Computed values

| Formula | Space group | Functional | Permittivity at 633 nm (ε1) | Permittivity at 633 nm (ε2) |
|---|---|---|---|---|
| intermetallic La$_{3}$Ni$_{2}$Cu$_{3}$ | No. 63 | DFT (r2SCAN) | -4.8 | 19 |
| MnNi2Cu | I-4m2 | DFT (r2SCAN) | -8.4 | 27 |
| TmPd2Ge | #62 | DFT (r2SCAN) | 4.2 | 23 |
| intermetallic Pu$_{3}$Pb | No. 221 | DFT (r2SCAN) | 4.0 | 27 |
| LaTaB$_{4}$ (lanthanum tantalum boride) | No. 191 | DFT (r2SCAN) | 1.6 | 23 |
| Hf2Ni3Au | P4mm | DFT (r2SCAN) | 10 | 12 |
| intermetallic Ca$_{4}$Ag$_{2}$Au | No. 166 | DFT (r2SCAN) | -8.9 | 5.0 |
| Au6ZnSb | P4/mmm | DFT (r2SCAN) | -15 | 16 |
| intermetallic Hf$_{6}$NiRh$_{5}$ | No. 71 | DFT (r2SCAN) | -4.3 | 9.4 |
| LaYSc$_{2}$Se$_{4}$ (lanthanum yttrium scandium selenide) | No. 10 | DFT (r2SCAN) | -3.3 | 3.0 |
| intermetallic SrScPt$_{2}$Zn$_{2}$ | No. 164 | DFT (r2SCAN) | -3.3 | 15 |
| MnPd$_{6}$Ge (manganese palladium germanide) | No. 123 | DFT (r2SCAN) | -0.35 | 26 |